Calculated properties

TaMoSe in P4/nmm was studied in r²SCAN+rVV10, where its ΔHf equals -0.4 eV/atom.

Within r2SCAN meta-GGA, Sc5SiSe4S in C2/m (biaxially strained by -3% in the (001) plane, cell otherwise fixed) is found to have a theoretical energy gap of 0.0 eV.

CaNi2P4 in Fddd was studied in r2SCAN meta-GGA, where its L* equals 69, its CIE 1976 a* coordinate equals 1, its CIELAB yellow-blue coordinate b* equals -2 and its C*ab equals 2.

Within r2SCAN meta-GGA, Mg2InRuO6 in R3 is found to have an energy lowering from the most stable collinear to a spiral spin structure of 1.6 meV per magnetic atom, a spin-spiral rotation angle per unit length of 245 ° per nm and a spin-spiral period of 15 angstrom.

a-HfO2 with a crystalline Ti3Tl overlayer, with 2 O/nm² at the interface was studied in r2SCAN meta-GGA (remark: a learned potential made the glass), where its work function of the separated electrode equals 3.871 eV and its W_sep (unrelaxed) equals 3.407 J/m2.

Within HSE06 + spin-orbit coupling, electrons as charge carriers in double perovskite Cs2NaYBr6 is found to have a thermopower S with 1e+18 carriers/cm³ at 300 K of -648 μV/K, a thermopower S with 1e+19 carriers/cm³ at 300 K of -451 μV/K, a thermopower S with 1e+20 carriers/cm³ at 300 K of -261 μV/K and a thermopower S with 1e+21 carriers/cm³ at 300 K of -106 μV/K.

Within r2SCAN meta-GGA, Nb2FeAl3 (10-10) in P6_3/mmc is found to have a surface formation energy of 2.1 J/m2.

Ba2ScAlSe5 in Cmc2_1 (at 300 kelvin) was studied in r²SCAN+rVV10, where its Λ_median of heat-carrying phonons equals 22 nm, its κ-weighted median phonon speed equals 1.8 km/s and its median lifetime of heat-carrying phonons equals 11 ps.

The (100) surface of Ba2NiIrIn4 in Amm2 (ending in In over BaNi) was studied in r2SCAN meta-GGA, where its work function φ equals 3.8 eV.

Nd5Ir2 in C2/c was studied in r2SCAN meta-GGA, where its Fermi-level density of states g(EF) in the presence of SOC equals 0.94 per eV per atom.

Within r2SCAN meta-GGA, RhSbAs in P2_1/c is found to have a Vzz(Rh) of -5.38 ×10²¹ V/m², a ηQ(Rh) of 0.80, a Vzz(Sb) of -11.7 ×10²¹ V/m², a ηQ(Sb) of 0.96, an unsigned quadrupole coupling constant (QCC) of Sb of 154 MHz and a highest Sb NQR frequency of 40.9 MHz.

Within r²SCAN + spin-orbit coupling, SrZnAsF in P4/nmm (remark: The undoped crystal's own electrons and holes change the coefficient by 10 μV/K or more up to 10¹⁸ per cm³ at 900 K, and the second set's often at heavier doping and lower temperature too. Those values hang on the gap, and on giving electrons and holes the same relaxation time. r2SCAN usually makes a gap too narrow. HSE06 gives these bands a gap of 1.42 eV) is found to have an undoped electrical conductivity over relaxation time along the a axis at 600 K of 0.00076 ×10¹⁸ per Ω m s, an undoped electrical conductivity over relaxation time along the a axis at 900 K of 0.034 ×10¹⁸ per Ω m s, an undoped electrical conductivity over relaxation time along the c axis at 600 K of 2.6e-05 ×10¹⁸ per Ω m s and an undoped electrical conductivity over relaxation time along the c axis at 900 K of 0.00086 ×10¹⁸ per Ω m s.